Calculated properties

Within r2SCAN, CaYPd6Au4 (space group Immm) is found to have a volume of the conventional unit cell (24 atoms) of 451.6 Å³.
Within CHGNet 0.3.0 (machine-learned potential), wurtzite aluminum phosphide is found to have a volume of the conventional unit cell of 83.64 Å³ and a number of formula units Z of 2.
Within PBE, WMnFe3Ge2 (space group R3m, No. 160) is found to have a volume of the conventional unit cell (hexagonal axes) of 273.8 Å³ and a number of atoms in the cell of 21.
Within r2SCAN+rVV10, AgFeCl5 (space group P-1, No. 2) is found to have a volume of the conventional unit cell of 367.5 Å³, a number of atoms in the cell of 14 and a volume per atom of 26.25 Å³.
Nb3Mo3PbGe (space group R3, No. 146) was studied in PBEsol, where its volume of the conventional unit cell (hexagonal axes) equals 399.7 Å³, its number of atoms in the cell equals 24 and its volume per atom equals 16.66 Å³.
LaHS2 (space group P2_1/m, No. 11) was studied in r2SCAN+D3(BJ), where its volume of the conventional unit cell (8 atoms) equals 175.8 Å³.
Within PET-OMat-S (machine-learned potential), ScOs2 (space group P6_3/mmc, No. 194) is found to have a volume of the conventional unit cell (12 atoms) of 202.2 Å³.
NaLiAlSb (space group F-43m, No. 216) was studied in HSE06, where its volume of the conventional unit cell equals 352.2 Å³, its number of atoms in the cell equals 16 and its volume per atom equals 22.01 Å³.
Within PET-OMat-S (machine-learned potential), Fe3NiSb3As5 (space group Pm, No. 6) is found to have a volume of the conventional unit cell (12 atoms) of 210.7 Å³ and a volume per atom of 17.56 Å³.
Within GFN1-xTB (tight binding), GaAl6As7 (space group R3m, No. 160) is found to have a volume of the conventional unit cell (hexagonal axes, 42 atoms) of 924.4 Å³.
Within HSE06+D3, ordered Sn0.5Ge0.5S0.5Se1.5 (space group P2_1/m, No. 11) is found to have a volume of the conventional unit cell of 291.0 Å³ and a number of atoms in the cell of 12.
PtNi3Si4 (space group Pm, No. 6) was studied in PBE, where its volume of the conventional unit cell (8 atoms) equals 104.3 Å³.